[r2SCAN+rVV10] cubic germanium selenide: highest zone-centre vibration of the computed cell = 108.3 cm⁻¹
[PET-OMAD-S (machine-learned potential)] ZnLaGe [P6̄m2, hexagonal]: highest zone-centre vibration of the computed cell = 241.1 cm⁻¹
[DFT (r2SCAN)] Ba2HfZrSi2O10 [P-1]: highest zone-centre vibration of the computed cell = 939.9 cm⁻¹
[PET-OMat-S (machine-learned potential)] ordered PtGe₀.₅Si₀.₅ [Pmn2₁, orthorhombic]: highest zone-centre vibration of the computed cell = 385.1 cm⁻¹
[DFT (r2SCAN)] Cs2Rb3AgO2Te [Pmm2]: highest zone-centre vibration of the computed cell = 523.3 cm⁻¹, energy of mixing from Cs5AgO2Te and Rb5AgO2Te in the P4/mmm structure = 4.859 meV/atom
[DFT (r2SCAN)] rock-salt titanium nitride [Fm3̄m, cubic]: highest zone-centre vibration of the computed cell = 564.1 cm⁻¹, Poisson's ratio (Hill average) = 0.220, longitudinal speed of sound in a polycrystal = 10.26 km/s, transverse speed of sound in a polycrystal = 6.145 km/s, elastic Debye temperature = 954.9 K [measured: Poisson's ratio = 0.25, longitudinal speed of sound = 9.4 km/s (Brillouin scattering), transverse speed of sound = 5.72 km/s (Brillouin scattering), Debye temperature = 636 K (B1, calorimetric, computed per mole of metal atoms, not per mole of all atoms, low-temperature specific heat)]
[DFT-PBEsol] GeO₂ (germanium dioxide) [Fddd, orthorhombic]: highest zone-centre vibration of the computed cell = 797.6 cm⁻¹
[MACE-MPA-0 (machine-learned potential)] AlN (aluminum nitride) [P4₂/mnm, tetragonal]: highest zone-centre vibration of the computed cell = 825.5 cm⁻¹